crystal, symmetry, method, magnetic moment per atom [Bohr magnetons per atom]
CaO3SrZn, No. 63, r²SCAN, 0.00